Computed values

rhombohedral Ni3Se2 in R32, (10-10) surface, 5.1 Å film by r2SCAN → density of states within about 0.2 eV of the Fermi energy 0.864 states/eV per atom